Calculated properties

We ran HSE06 on BaZnOTe in R3m and found that its unit cell volume (hexagonal axes, 12 atoms) is 313.0 Å³.

We ran r2SCAN+rVV10 on PbF4 in I4/mmm and found that its unit cell volume is 141.2 Å³ and its number of formula units Z is 2.